Computed values

According to r2SCAN, Cs3AgF7 in P4/mbm has a DOS at E_F of 0.49 per eV per atom.

At the r2SCAN level, GaAl2P3 in Imm2 (+1% (001) biaxial strain) shows an energy relative to the unstrained structure of 1.774 meV per atom and a half-trace of the in-plane stress tensor (compression negative) of 1.403 GPa.

At the r2SCAN level, Nb4FeGe in P4/mcc shows a number of electrons in occupied 4p states per Ge atom of 2.9 and a centroid of the occupied Ge 4p PDOS (E_F = 0) of -3.79 eV.

According to r2SCAN+rVV10, a body-centered cubic Nb (110)/monoclinic Y2SiO5 (20-1) stack has a shortest nearest-neighbor distance across the interface of 2.05 angstrom and an interfacial dipole shift of 1.80 eV.